compound & space group & theory & remark & net magnetic moment per formula unit [μB] \\
\hline
MoNi3Pt & P-1 & r²SCAN & - & 1.08 \\
FeCo2Ge2 & Pmma & r²SCAN & the magnetic order is undecided & 3.64 \\